We ran r2SCAN on HfCr2TiN2 [Pm, #6] (remark: doubtful) and found that its ρ_calc is 8.413 g/cm³, its mean nearest-neighbour distance is 2.030 Å, its cell parameter a is 4.728 Å, its b lattice parameter is 2.970 Å, its lattice constant c is 5.039 Å and its conventional-cell β is 91.41 degrees. When Zr3AgGa3 [C2/m, #12] is calculated with r2SCAN, the bare plasma frequency ωpl is 2.48 eV, the rms electron group velocity at EF is 2.90 ×10⁵ m/s, the interconnect figure of merit ρλ is 26.5 ×10⁻¹⁶ Ω m², the lowest plasma frequency ωp is 2.08 eV, the Drude plasma energy (maximum over directions) is 2.73 eV and the ρλ product along the best axis is 23.2 ×10⁻¹⁶ Ω m². We ran MGGAC on Ta2Nb2AsN3 [Pmm2, #25] and found that its computed minimum direct band gap is 0.630 eV. When CoNiRh4Ga2 [P4/mmm] is calculated with r2SCAN, the formation energy per atom is -0.40 eV atom⁻¹. We ran r²SCAN with HSE06 band edges on Ti3Ir on c-BN(001) (remark: this method failed its lab check) and found that its Ec − EF at the interface is 3.34 eV and its EF − Ev at the interface is 2.44 eV. We ran r2SCAN on Pt6CoSi7 [P4/mmm, #123] and found that its DOS within ~0.4 eV of EF is 0.383 states/eV per atom. When EuRuOsP2 [I-4m2, #119] is calculated with r2SCAN, the Eu-5d N(EF) per eV per Eu atom is 0.25, the Eu-4f N(EF) per eV per Eu atom is 0.58, the Ru-4d N(EF) per eV per Ru atom is 0.39, the Os-5d N(EF) per eV per Os atom is 0.37 and the P-3p N(EF) per eV per P atom is 0.20. We ran r2SCAN on FePd2Pt3 [Cmmm, #65] and found that its magnitude of the spin contribution to the iron magnetic moment in the presence of SOC is 3.49 μ_B, its magnitude of the spin contribution to the platinum magnetic moment in the presence of SOC is 0.35 μ_B and its total spin magnetic moment with spin-orbit coupling is 4.91 μB per formula unit. We ran r2SCAN on NiPtZn6 [P4/mmm] (1 + 1 superlattice) and found that its 589 nm reflectivity is 58.52 %, its index of refraction n for 589 nm light is 3.210, its extinction coefficient k at 589 nm is 3.638 and its extinction coefficient k at 193 nm is 2.064. When a Cu(001) coating on VN(001) is calculated with r²SCAN+rVV10, the work of separation W_sep is 1.82 J m⁻², the work of adhesion Wad (at most 2γ_metal) is 1.82 J m⁻², the wetting angle is 96 degrees and the interfacial separation is 2.11 Å. When Mg2Cu3Zn [R-3m, #166] is calculated with r2SCAN, the imaginary part of the dielectric constant due to interband transitions at 3 eV is 8.8 and the imaginary part of the dielectric constant due to interband transitions at 5 eV is 3.8. When MgVRhIr [P4mm] is calculated with r2SCAN, the d(log moment)/d(log volume) is -0.46 and the bulk modulus is 168 GPa. When Fe2Ni5Pt4 [C2/m, #12] is calculated with r2SCAN, the NN Fe–Ni separation is 2.46 Å and the NN Ni–Pt separation is 2.54 Å. When TiAl(101) on BaO(110) (rock salt structure) is calculated with r²SCAN+rVV10, the interfacial separation is 2.30 Å. We ran r²SCAN+rVV10 on Tl5Nb2S4Cl9 [Immm] and found that its electron DOS effective mass is 3.6 m₀, its effective conduction band density of states (300 K) is 1.7e+20 cm⁻³, its energy of the next conduction band above the lowest one is 0.34 eV, its effective mass (holes) is 2.3 m₀, its valence-band density-of-states effective mass is 6.7 m₀ and its effective density of states in the valence band at 300 K is 4.3e+20 cm⁻³. When TaPd [P4/nmm, #129] is calculated with LDA, the volume per atom is 15.7 A^3/atom.